Calculated properties

When TiCo<sub>7</sub> (space group P-6m2) ((0001) biaxial strain, ε = +1.5%) is calculated with PBEsol+DMFT, the maximum dynamically screened moment of a d shell in the paramagnetic state is 0.548 μB, the highest instantaneous on-site magnetic moment of the d electrons is 1.617 μB and the m*/m<sub>band</sub> is 1.777. We ran r2SCAN and r2SCAN+rVV10 on Cd4Te3S (space group Pmn21) and found that its electronic contribution to the dielectric constant is 6.90, its ionic contribution to the dielectric constant is 3.19, its optical refractive index is 2.63, its refractive index anisotropy (Δn) is 0.026, its reflectance R (hν < E<sub>g</sub>) is 0.201 and its electronic polarizability is 40.5 Å³ per formula unit.